Calculated properties

With r²SCAN, we obtain for TiV5W2 intermetallic [No. 139] a basal-plane resistivity due to electron-phonon scattering at 300 K of 22.26 uOhm cm, a phonon-limited resistivity along the c axis at 300 K of 21.58 uOhm cm, an e-ph coupling constant of 0.967 and an electronic mean free path ℓ at 300 K of 2.572 nm. Calculations on ZnZr intermetallic [No. 129] with PBEsol yield a basal-plane resistivity due to electron-phonon scattering at 300 K of 26.12 uOhm cm, a phonon-limited resistivity along the c axis at 300 K of 53.61 uOhm cm, an e-ph coupling constant of 0.611 and an electronic mean free path ℓ at 300 K of 4.457 nm. With r²SCAN, we obtain for Ti2Y2GeSi [No. 99] a basal-plane resistivity due to electron-phonon scattering at 300 K of 55.97 uOhm cm, a phonon-limited resistivity along the c axis at 300 K of 114.0 uOhm cm, an e-ph coupling constant of 0.321 and an electronic mean free path ℓ at 300 K of 3.355 nm. Calculations on tantalum niobium tungsten carbide (TaNb2W3C3) [No. 156] with r²SCAN yield a basal-plane resistivity due to electron-phonon scattering at 300 K of 17.06 uOhm cm, a phonon-limited resistivity along the c axis at 300 K of 24.70 uOhm cm, an e-ph coupling constant of 0.423 and an electronic mean free path ℓ at 300 K of 6.880 nm. Calculations on Pt3In2Cu intermetallic [No. 164] (lattice fixed to that of Pt3Ag2Cu) with PBEsol yield a basal-plane resistivity due to electron-phonon scattering at 300 K of 9.757 uOhm cm, a phonon-limited resistivity along the c axis at 300 K of 7.777 uOhm cm, an e-ph coupling constant of 0.336 and an electronic mean free path ℓ at 300 K of 11.37 nm. Calculations on TiPtAuCu intermetallic [No. 119] with r²SCAN (remark: doubtful) yield a basal-plane resistivity due to electron-phonon scattering at 300 K of 30.39 uOhm cm, a phonon-limited resistivity along the c axis at 300 K of 130.2 uOhm cm, an e-ph coupling constant of 0.132 and an electronic mean free path ℓ at 300 K of 16.46 nm.